Calculated properties

YTiPdCu (space group F-43m) by MS1 → total magnetic moment per atom 0.18 μB per atom